formula & symmetry & theory & r2SCAN orbital moment on the atom with the largest magnetic moment [μB] \\
\hline
NiRh & P4/mmm & r2SCAN with spin-orbit coupling in second variation & 0.064 \\